Computed values

orthorhombic Cu5Nb (Cmmm, No. 65) was studied in DFT-PBEsol, where its volume equals 12.5 Å³ per atom.
Within DFT-r2SCAN, LaV2Cu2 (I4/mmm) is found to have a volume of 19.6 Å³ per atom.
Within DFT-r2SCAN, cubic ordered Mg0.25Hg0.75Te (P-43m, No. 215) is found to have a volume of 35.1 Å³ per atom.
Within DFT-r2SCAN, monoclinic Ag2CaBaAs2 (C2/m, No. 12) is found to have a volume of 24.9 Å³ per atom.